DFT results

When ScInO3 (No. 185) is calculated with derived from AMSET without the carriers' screening of phonons (r2SCAN's bands fitted to HSE06's, with spin-orbit coupling), and from the phonons' Boltzmann equation (r2SCAN), the maximum n-type thermoelectric figure of merit at 900 K (κ_L scaled from 300 K) is 0.1471.